Calculated properties

C₆H₆ClNO₂S (space group Cc) / r2SCAN+SOC / spin-splitting energy ΔE (VB): 1 meV / spin-orbit-induced spin splitting in the conduction band: 0.00 meV
PbHfSiO₅ (space group C2/c), in the CaHfSiO₅ lattice / MS2 (remark: doubtful) / electron effective mass m*: 1.19 mₑ
MnIrSn (space group Cmcm), gap: HSE06 / r2SCAN, with independent particles / thickness for OD 3 at 193 nm: 50 nm / refractive index n of the film at 193 nm: 1.70 / film extinction coefficient at 193 nm: 2.14
CaCF (space group C2/m) / r²SCAN / energy above the ground-state hull: 63 meV/atom / E_coh per atom: 5.70 eV per atom / calculated density: 2.67 g/cm3
Y₃ScO (space group R-3m), N_O defect, 1 of 7 replaced / r2SCAN+rVV10 / near-Fermi-level density of states (DOS, window half-width ≈ 0.4 eV): 1.175 states/eV per atom
Cs2NaCmI6 (space group Fm-3m) / r2SCAN+rVV10 shifted to the HSE06 gap / photon energy at which the direct absorption coefficient reaches 10 μm⁻¹: 5.05 eV / linear absorption coefficient (direct transitions, 589 nm): 0.00 per μm / ideal solar cell efficiency for a 0.5 μm thick absorber with direct absorption only: 0.0 %
Rb₃Sc₂HfTe₆ (space group C2/m) / r2SCAN+rVV10 / partial DOS of Sc 3d states at EF per eV and Sc atom: 1.25 / partial DOS of Hf 5d states at EF per eV and Hf atom: 1.81 / partial DOS of Te 5s states at EF per eV and Te atom: 0.005 / partial DOS of Te 5p states at EF per eV and Te atom: 0.069
Ag₂HgSnTeS₃ (space group Cm), holes / HSE06+SOC / S at carrier concentration 1e+18 cm⁻³ and T = 900 K: -2 μV/K / S at carrier concentration 1e+19 cm⁻³ and T = 900 K: 478 μV/K / S at carrier concentration 1e+20 cm⁻³ and T = 900 K: 312 μV/K / S at carrier concentration 1e+21 cm⁻³ and T = 900 K: 127 μV/K
Ti₂Ni (space group I4/mcm) / MS-B86bl / computed band gap Eg: 0.00 eV
orthorhombic RuB₂, conduction-band electrons / HSE06+SOC / S at carrier concentration 1e+18 cm⁻³ and T = 600 K: 2 μV/K / S at carrier concentration 1e+19 cm⁻³ and T = 600 K: 2 μV/K / S at carrier concentration 1e+20 cm⁻³ and T = 600 K: 2 μV/K / S at carrier concentration 1e+21 cm⁻³ and T = 600 K: 1 μV/K
Cr4GaC2P (space group P-6m2) / r²SCAN (remark: metallic, and in good metals electrons carry most of the heat) / ratio of bulk to shear moduli (K/G): 1.61 / speed of sound (longitudinal): 6.51 km/s / shear sound velocity: 3.79 km/s / mean acoustic wave velocity: 4.20 km/s / Debye temperature θD: 555 K / glass limit of κ_lat: 1.5 W/m·K
ThNBr (space group P4/nmm) / r2SCAN+rVV10 / elastic tensor component C11: 178 GPa / elastic tensor component C12: 62.1 GPa / elastic tensor component C13: 45.0 GPa / elastic tensor component C33: 41.9 GPa / elastic tensor component C44: 36.9 GPa / elastic tensor component C66: 88.3 GPa
KAuH3 (space group I4/mmm) / HSE06 / computed band gap Eg: 2.47 eV
MnCoNiZn (space group F-43m) / r²SCAN / lowest optical phonon frequency at Γ (imaginary shown as negative): 211.7 cm-1
chalcopyrite-type ZnSnSb₂, -0.75% equibiaxial strain in (110) / GAM / lowest optical phonon frequency at Γ (imaginary shown as negative): 48.08 cm-1
Ho5Au2Sb (space group I4/mcm) / r²SCAN / plasma frequency: 2.26 eV / RMS Fermi velocity: 2.57 ×10⁵ m/s / resistivity–mean free path product (ρλ): 26.8 ×10⁻¹⁶ Ω m² / minimum plasma energy ħω_p: 2.04 eV / maximum Drude plasma frequency: 2.64 eV / ρ0λ along the best axis: 21.2 ×10⁻¹⁶ Ω m²
BaSrPt (space group P3m1) / r2SCAN+rVV10 / density of states at the Fermi energy including spin-orbit interaction: 0.37 per eV per atom
Zr₂AuAg (space group I4/mmm), (100) face, d_slab = 6.3 Å / mTASK / workfunction: 3.13 eV
Fr₂KAmCl₆ (space group Fm-3m) / r2SCAN+rVV10 / electron effective mass m*: 18.00 mₑ
AgZn₂GaTe₄ (space group I-42m), temperature: 600, bands: hse06, carriers: holes, doping: 19 / perturbation theory (r2SCAN) / ion-clamped dielectric constant passed to AMSET: 8.8
Ca₅Ge₂Sb₂ (space group Cmce) / r2SCAN+rVV10 / electric field gradient Vzz at Ge: -1.50 ×10²¹ V/m² / ηQ(Ge): 0.92 / modulus of the germanium nuclear quadrupole coupling e²Qq/h: 7.12 MHz / highest ν_NQR(Ge): 1.10 MHz / electric field gradient Vzz at Sb: -2.47 ×10²¹ V/m² / ηQ(Sb): 0.56
Y₇Pt₂Se₂ (space group Imm2) / r²SCAN / interband ε2 at 0.5 eV: 35 / interband ε2 at 0.75 eV: 30 / interband ε2 at 1 eV: 24 / interband ε2 at 1.25 eV: 21 / interband ε2 at 1.5 eV: 20 / interband ε2 at 2 eV: 13
Sn2Te3 (space group P-31m) / r2SCAN+rVV10 / formation energy: -0.11 eV per atom
MoNi₂Ga (space group P4/mmm), in the MoNi₂Al lattice / BEEF-vdW (remark: doubtful) / mean carrier speed at the Fermi energy: 3.336 10⁵ m/s